Simulation summary

With DFT-r2SCAN, we obtain for La2Ni4As3P (space group P-4m2) a formation energy relative to the convex hull of 31 meV atom⁻¹, a cohesive energy of 4.80 eV atom⁻¹, a total DOS at the Fermi energy of 0.40 per eV per atom, an unrenormalized Sommerfeld coefficient γ_0 of 9.4 mJ/(mol K²) and a ρ_calc of 7.66 g/cm^3.
With r2SCAN+rVV10, we obtain for Ca₂LaBi₅ (space group No. 139) a formation energy relative to the convex hull of 77 meV atom⁻¹, a cohesive energy of 3.40 eV atom⁻¹, a total DOS at the Fermi energy of 0.50 per eV per atom, an unrenormalized Sommerfeld coefficient γ_0 of 9.36 mJ/(mol K²), a ρ_calc of 8.53 g/cm^3 and a spin-orbit-corrected formation energy per atom of -0.719 eV atom⁻¹.
With DFT-r2SCAN, we obtain for CuPdO₃ (space group No. 65) a formation energy relative to the convex hull of 0.0 meV atom⁻¹, a cohesive energy of 3.89 eV atom⁻¹, a total DOS at the Fermi energy of 0.08 per eV per atom, an unrenormalized Sommerfeld coefficient γ_0 of 0.95 mJ/(mol K²) and a ρ_calc of 6.84 g/cm^3.
With DFT-r2SCAN, we obtain for Sc₂Zn₂Al (space group No. 71) a formation energy relative to the convex hull of 82 meV atom⁻¹, a cohesive energy of 3.29 eV atom⁻¹, a total DOS at the Fermi energy of 0.86 per eV per atom, an unrenormalized Sommerfeld coefficient γ_0 of 10.15 mJ/(mol K²) and a ρ_calc of 4.44 g/cm^3.
With r2SCAN+rVV10, we obtain for La₆GeAs₃P₂ (space group No. 12) a formation energy relative to the convex hull of 58 meV atom⁻¹, a cohesive energy of 5.43 eV atom⁻¹, a total DOS at the Fermi energy of 0.47 per eV per atom, an unrenormalized Sommerfeld coefficient γ_0 of 13.2 mJ/(mol K²) and a ρ_calc of 5.70 g/cm^3.
With DFT-r2SCAN, we obtain for Nb₄AuC₂O (space group No. 187) a formation energy relative to the convex hull of 87 meV atom⁻¹, a cohesive energy of 6.79 eV atom⁻¹, a total DOS at the Fermi energy of 0.38 per eV per atom, an unrenormalized Sommerfeld coefficient γ_0 of 7.20 mJ/(mol K²), a ρ_calc of 9.53 g/cm^3 and a spin-orbit-corrected formation energy per atom of -0.895 eV atom⁻¹.
Calculations on Zr3C2S (space group P63/mmc) with DFT-r2SCAN yield a formation energy relative to the convex hull of 0.0 meV atom⁻¹, a cohesive energy of 7.25 eV atom⁻¹, a total DOS at the Fermi energy of 0.18 per eV per atom, an unrenormalized Sommerfeld coefficient γ_0 of 2.46 mJ/(mol K²) and a ρ_calc of 6.19 g/cm^3.
Calculations on Sc₆Mg₂₃ (space group No. 225) with DFT-r2SCAN yield a formation energy relative to the convex hull of 69 meV atom⁻¹, a cohesive energy of 2.15 eV atom⁻¹, a total DOS at the Fermi energy of 0.72 per eV per atom, an unrenormalized Sommerfeld coefficient γ_0 of 49.0 mJ/(mol K²) and a ρ_calc of 2.04 g/cm^3.
Calculations on La₂MgCo₂ (space group No. 65) with DFT-r2SCAN yield a formation energy relative to the convex hull of 55 meV atom⁻¹, a cohesive energy of 3.84 eV atom⁻¹, a total DOS at the Fermi energy of 0.56 per eV per atom, an unrenormalized Sommerfeld coefficient γ_0 of 6.60 mJ/(mol K²) and a ρ_calc of 5.65 g/cm^3.
With DFT-r2SCAN, we obtain for Sr₃MgAu₃ (space group No. 12) a formation energy relative to the convex hull of 23 meV atom⁻¹, a cohesive energy of 3.20 eV atom⁻¹, a total DOS at the Fermi energy of 0.47 per eV per atom, an unrenormalized Sommerfeld coefficient γ_0 of 7.84 mJ/(mol K²), a ρ_calc of 7.31 g/cm^3 and a spin-orbit-corrected formation energy per atom of -0.723 eV atom⁻¹.
Calculations on Sr₃Ca₅Mn₈O₂₃ (space group No. 6) with r2SCAN+U yield a formation energy relative to the convex hull of 50 meV atom⁻¹, a total DOS at the Fermi energy of 0.06 per eV per atom, an unrenormalized Sommerfeld coefficient γ_0 of 5.5 mJ/(mol K²) and a ρ_calc of 4.88 g/cm^3.
With DFT-r2SCAN, we obtain for NbWMo₂ (space group No. 71) a formation energy relative to the convex hull of 43 meV atom⁻¹, a cohesive energy of 6.48 eV atom⁻¹, a total DOS at the Fermi energy of 0.41 per eV per atom, an unrenormalized Sommerfeld coefficient γ_0 of 3.84 mJ/(mol K²), a ρ_calc of 11.99 g/cm^3 and a spin-orbit-corrected formation energy per atom of -0.057 eV atom⁻¹.
Calculations on NpPu2F8 (space group C2/m) with r2SCAN+U yield a formation energy relative to the convex hull of 45 meV atom⁻¹, a total DOS at the Fermi energy of 0.84 per eV per atom, an unrenormalized Sommerfeld coefficient γ_0 of 21.8 mJ/(mol K²), a ρ_calc of 9.54 g/cm^3 and an electronic density of states N(E_F) with SO coupling of 0.86 per eV per atom.
Calculations on La₂Pd₄GaSi₃ (space group No. 115) with DFT-r2SCAN yield a formation energy relative to the convex hull of 9 meV atom⁻¹, a cohesive energy of 5.04 eV atom⁻¹, a total DOS at the Fermi energy of 0.55 per eV per atom, an unrenormalized Sommerfeld coefficient γ_0 of 12.9 mJ/(mol K²) and a ρ_calc of 7.64 g/cm^3.
Calculations on Bi₂CuIrO₆ (space group No. 2) with r2SCAN+U yield a formation energy relative to the convex hull of 97 meV atom⁻¹, a total DOS at the Fermi energy of 0.15 per eV per atom, an unrenormalized Sommerfeld coefficient γ_0 of 3.5 mJ/(mol K²), a ρ_calc of 10.14 g/cm^3 and a spin-orbit-corrected formation energy per atom of -1.007 eV atom⁻¹.
With r2SCAN+U, we obtain for NiPa4O10 (space group P-1) a formation energy relative to the convex hull of 130 meV atom⁻¹, a total DOS at the Fermi energy of 0.55 per eV per atom, an unrenormalized Sommerfeld coefficient γ_0 of 19.4 mJ/(mol K²), a ρ_calc of 9.77 g/cm^3 and a spin-orbit-corrected formation energy per atom of -3.586 eV atom⁻¹.
With DFT-r2SCAN, we obtain for Ba3Cu2Al9 (space group Immm) a formation energy relative to the convex hull of 96 meV atom⁻¹, a cohesive energy of 3.51 eV atom⁻¹, a total DOS at the Fermi energy of 0.27 per eV per atom, an unrenormalized Sommerfeld coefficient γ_0 of 9.0 mJ/(mol K²) and a ρ_calc of 3.96 g/cm^3.
With DFT-r2SCAN, we obtain for RhV4S8 (space group P-1) a formation energy relative to the convex hull of 18 meV atom⁻¹, a cohesive energy of 4.74 eV atom⁻¹, a total DOS at the Fermi energy of 0.15 per eV per atom, an unrenormalized Sommerfeld coefficient γ_0 of 4.7 mJ/(mol K²) and a ρ_calc of 4.22 g/cm^3.
Calculations on La₂IrTe (space group No. 160) with r2SCAN+rVV10 yield a formation energy relative to the convex hull of 72 meV atom⁻¹, a cohesive energy of 5.88 eV atom⁻¹, a total DOS at the Fermi energy of 0.80 per eV per atom, an unrenormalized Sommerfeld coefficient γ_0 of 7.56 mJ/(mol K²), a ρ_calc of 8.22 g/cm^3 and a spin-orbit-corrected formation energy per atom of -1.209 eV atom⁻¹.
With DFT-r2SCAN, we obtain for Ho₃Cu₄Ge₄ (space group No. 71) a formation energy relative to the convex hull of 0.0 meV atom⁻¹, a total DOS at the Fermi energy of 0.19 per eV per atom, an unrenormalized Sommerfeld coefficient γ_0 of 4.8 mJ/(mol K²) and a ρ_calc of 9.14 g/cm^3.
With DFT-r2SCAN, we obtain for Ta₃AuN (space group No. 63) a formation energy relative to the convex hull of 70 meV atom⁻¹, a cohesive energy of 7.02 eV atom⁻¹, a total DOS at the Fermi energy of 0.43 per eV per atom, an unrenormalized Sommerfeld coefficient γ_0 of 5.00 mJ/(mol K²), a ρ_calc of 16.64 g/cm^3 and a spin-orbit-corrected formation energy per atom of -0.633 eV atom⁻¹.
With DFT-r2SCAN, we obtain for La2RhAuGa (space group P21/m) a formation energy relative to the convex hull of 80 meV atom⁻¹, a cohesive energy of 4.72 eV atom⁻¹, a total DOS at the Fermi energy of 0.75 per eV per atom, an unrenormalized Sommerfeld coefficient γ_0 of 8.80 mJ/(mol K²), a ρ_calc of 8.93 g/cm^3 and a spin-orbit-corrected formation energy per atom of -0.821 eV atom⁻¹.
With r2SCAN+rVV10, we obtain for Sr2SnN (space group Cmcm) a formation energy relative to the convex hull of 78 meV atom⁻¹, a cohesive energy of 3.78 eV atom⁻¹, a total DOS at the Fermi energy of 0.24 per eV per atom, an unrenormalized Sommerfeld coefficient γ_0 of 2.24 mJ/(mol K²), a ρ_calc of 5.07 g/cm^3 and a spin-orbit-corrected formation energy per atom of -0.744 eV atom⁻¹.
With DFT-r2SCAN, we obtain for Cu2TeSe (space group R3m) a formation energy relative to the convex hull of 30 meV atom⁻¹, a cohesive energy of 3.26 eV atom⁻¹, a total DOS at the Fermi energy of 0.80 per eV per atom, an unrenormalized Sommerfeld coefficient γ_0 of 7.48 mJ/(mol K²), a ρ_calc of 6.19 g/cm^3 and a spin-orbit-corrected formation energy per atom of -0.117 eV atom⁻¹.